Calculated properties

r2SCAN, against HSE06's band edges predicts that interstitial hydrogen in chalcopyrite BeGeAs2 has a donor energy level below the bottom of the conduction band of 0.35 eV, an acceptor level position above Ev of 0.95 eV, a depth of the defect's deepest level from the nearer band edge of 0.35 eV and a formation energy of H_i⁺ at the VBM of 1.48 eV.
r²SCAN gives Cd2Ho [P6/mmm, hexagonal] a 400–700 nm absorption cross section per volume of a sphere in water in the small-particle limit of 22 μm²/μm³ and a 700–1350 nm absorption cross section per volume of a sphere in water in the small-particle limit of 6.6 μm²/μm³.
HSE06 gives MoNb3Sr4O12 [Im-3m, cubic] a calculated single-spin-channel band gap of 2.09 eV.
r²SCAN predicts that RhCoCa2N2 [Pmmm, orthorhombic] has an elastic tensor component C11 of 270 GPa, an elastic tensor component C12 of 54.3 GPa, an elastic tensor component C13 of 57.8 GPa, an elastic tensor component C22 of 376 GPa, an elastic tensor component C23 of 65.1 GPa and an elastic tensor component C33 of 116 GPa.
PET-OMat-S (machine-learned potential) predicts that InZnAgPd [F-43m, cubic] has a K0 of 99 GPa.
isotropic Eliashberg theory in r2SCAN predicts that CdAg7 [Fm-3m, cubic] has a superconducting critical temperature Tc (isotropic Migdal–Eliashberg, r2SCAN, with any spin–orbit coupling correction) of 0.0 K.
r2SCAN-L gives BiSnPbBaO6 [F-43m, cubic] a calculated band gap of 0.00 eV.
r2SCAN + SOC predicts that LaPdScTe3 [P21/m] (remark: The undoped crystal's own electrons and holes change the coefficient by 10 μV/K or more up to 10²⁰ per cm³ at 300 K, up to 10²⁰ at 600 K and up to 10²⁰ at 900 K, and the second set's often at heavier doping and lower temperature too. Those values, of which some even have their sign reversed, hang on the overlap, and on giving electrons and holes the same relaxation time. r2SCAN can close a real gap. HSE06 gives these bands no gap) has an undoped thermopower S at 300 K with relaxation time inversely proportional to the DOS of -20 uV/K, an undoped thermopower S at 600 K with relaxation time inversely proportional to the DOS of -23 uV/K and an undoped thermopower S at 900 K with relaxation time inversely proportional to the DOS of -25 uV/K.
HSE06 predicts that interstitial hydrogen in B1 cadmium monoxide has a donor level (+1/0) above Ev of 0.90 eV and a donor level (+1/0) below Ec of 0.00 eV.
r2SCAN+rVV10 predicts that Sn2Cs2As2Se [C2/m, monoclinic] has a Fermi-level density of states g(EF) in the presence of SOC of 0.24 per eV per atom.
r2SCAN+rVV10 predicts that ZnSiP [Cm] (at 300 K) has a phonon thermal conductivity in the a direction inside one 100 nm grain of 10 W/m-K, a b-axis lattice thermal conductivity of a single 100 nm grain of 14 W/m-K and a lattice thermal conductivity κL of an individual 100 nm crystallite along the c axis of 2.4 W/m-K.
HSE06 predicts that magnesium thioindate [R-3m, rhombohedral] has a calculated minimum direct band gap of 2.03 eV and a calculated band gap in the presence of spin-orbit coupling of 2.00 eV.
r²SCAN predicts that IrVTa2 [P42/mmc, tetragonal] has an imaginary dielectric function ε2 (interband only) at 0.5 eV of 89, an imaginary dielectric function ε2 (interband only) at 0.75 eV of 69, an imaginary dielectric function ε2 (interband only) at 1 eV of 57, an imaginary dielectric function ε2 (interband only) at 1.25 eV of 38, an imaginary dielectric function ε2 (interband only) at 1.5 eV of 40 and an imaginary dielectric function ε2 (interband only) at 2 eV of 40.
r²SCAN predicts that ZnPdRhTi [I-4m2, tetragonal] has a K0 of 192 GPa.
HSE06 gives the oxygen self-interstitial in Cd3O2S [Cc, monoclinic] a double donor level (+2/+1) above Ev of 0.07 eV, a double donor level (+2/+1) below Ec of 1.08 eV, a donor level (+1/0) above Ev of 0.67 eV and a donor level (+1/0) below Ec of 0.48 eV.
r2SCAN+rVV10 gives SnY4Te4 [C2/m, monoclinic] an average second-order on-site IFC of Y atoms of 98 N/m, an average second-order on-site IFC of Sn atoms of 121 N/m and an average second-order on-site IFC of Te atoms of 84 N/m.